DFT results

r2SCAN meta-GGA gives Ta4C2N (R-3m, No. 166) a mean Bader charge on tantalum atoms of 1.49 e, a mean Bader charge on carbon atoms of -2.07 e and a mean Bader charge on nitrogen atoms of -1.84 e.

r²SCAN+rVV10 predicts that the Fr-Be-Bi compound Fr4BeBi2 (R-3m, No. 166) has a me* in the ab plane of 0.21 mₑ and an electron effective mass along c of 0.22 mₑ.

r2SCAN meta-GGA gives Ba4PtTi2O10 (barium platinum titanium oxide) (Cmce, No. 64) a conduction-band effective mass along a of 0.83 mₑ and an electron effective mass along c of 2.9 mₑ.

r2SCAN meta-GGA predicts that the Sc-Ag-Ga compound Sc3Ag2Ga4 (C2/m, No. 12) has a stiffness matrix element C11 of 159 GPa, a stiffness matrix element C12 of 67.4 GPa, a stiffness matrix element C13 of 49.4 GPa, a stiffness matrix element C22 of 181 GPa, a stiffness matrix element C23 of 55.9 GPa and a stiffness matrix element C33 of 158 GPa.

HSE06 with spin–orbit coupling predicts that a Zn0.5625Cd0.4375S0.3125Se0.6875/ZnSe heterostructure on GaAs(001) has a conduction-band edge of ZnSe above that of Zn0.5625Cd0.4375S0.3125Se0.6875 of 0.428 eV, a valence-band edge of Zn0.5625Cd0.4375S0.3125Se0.6875 above that of ZnSe of -0.078 eV, a calculated Eg(Zn0.5625Cd0.4375S0.3125Se0.6875) of 1.968 eV and a calculated Eg(ZnSe) of 2.318 eV.

r²SCAN+rVV10 gives C10H12N2O7 (P1, No. 1) a stiffness matrix element C24 of 2.6 GPa, a stiffness matrix element C25 of -1.4 GPa, a stiffness matrix element C26 of -9.3 GPa, a stiffness matrix element C34 of -3.3 GPa, a stiffness matrix element C35 of -20.6 GPa and a stiffness matrix element C36 of 1.9 GPa.

r²SCAN shifted to the HSE06 gap gives YAg(SO4)2 (R-3, No. 148) a long-wavelength refractive index of 1.69, a clamped-ion dielectric permittivity ε(∞) of 2.86, an index of refraction n for 589 nm light of 1.71, a long-wavelength birefringence of 0.013, a birefringence (λ = 589 nm) of 0.014 and an Abbe number Vd of 69.

r²SCAN with HSE06 band edges predicts that a missing O atom (v(O)) in Ba2LaTaO6 (barium lanthanum tantalum oxide) (P2_1/c, No. 14) (4e position (0.2, 0.0, 0.27), grown under conditions most conducive to this defect) (remark: further charges may be stable) has an E_form at the VBM (q = +2) of -6.63 eV, an E_form at the VBM (q = +1) of -3.04 eV and an E_form at the VBM (q = 0) of 1.39 eV.

r²SCAN+rVV10 gives Sr4Zn3Sb8 (I-42m) an ε2 at 0.5 eV excluding the intraband (Drude) term of 24, an ε2 at 0.75 eV excluding the intraband (Drude) term of 12, an ε2 at 1 eV excluding the intraband (Drude) term of 13, an ε2 at 1.25 eV excluding the intraband (Drude) term of 6.5, an ε2 at 1.5 eV excluding the intraband (Drude) term of 4.2 and an ε2 at 2 eV excluding the intraband (Drude) term of 2.4.

r2SCAN meta-GGA gives SrFe2P2 (strontium iron phosphide) (I4/mmm, No. 139) a Sr 4d partial density of states at the Fermi level per eV per Sr atom of 0.097, a Fe 3d partial density of states at the Fermi level per eV per Fe atom of 0.23 and a P 3p partial density of states at the Fermi level per eV per P atom of 0.030.

HSE06 hybrid DFT gives BaMn2AmO5 (barium manganese americium oxide) (P4/mmm, No. 123) a calculated band-gap energy of 0.00 eV.

r²SCAN with HSE06 band edges gives Ru vacancy in marcasite-type RuTe2 (Pnnm) (in the growth that favours it most) (remark: further charges may be stable) a ΔHf (EF = E_VBM + Eg/2) of 0.77 eV.

r²SCAN+rVV10 and r²SCAN predicts that Ba4OBr6 (P6_3mc, No. 186) has a maximum thickness-shear-mode (TSM) coupling coefficient k² of 2.3 %, a maximum effective transverse piezoelectric coefficient e31,f of 0.22 C/m2 and a maximum energy harvesting figure of merit of 0.63 GPa.

r2SCAN meta-GGA predicts that the Ti-Mn-Fe compound Ti4Mn3Fe (P4/mmm, No. 123) (ε_biax = +2% in the (100) plane) has a N(E) within ~0.2 eV of EF of 0.983 states/eV per atom and a direction-averaged in-plane stress σip (positive for tension) of 7.312 GPa.

r2SCAN meta-GGA gives the Ag-Au-Sn compound Ag4Au2Sn (C2/m, No. 12) an ε2 at 0.5 eV excluding the intraband (Drude) term of 43, an ε2 at 0.75 eV excluding the intraband (Drude) term of 46, an ε2 at 1 eV excluding the intraband (Drude) term of 43, an ε2 at 1.25 eV excluding the intraband (Drude) term of 32, an ε2 at 1.5 eV excluding the intraband (Drude) term of 31 and an ε2 at 2 eV excluding the intraband (Drude) term of 18.

r²SCAN+rVV10 with HSE06 band edges gives Fd-3m ZnGa2O4(110) grown on Ia-3 Mg3P2(110) a valence-band edge of ZnGa2O4 above that of Mg3P2 of -1.78 eV and a conduction-band edge of ZnGa2O4 above that of Mg3P2 of 0.41 eV.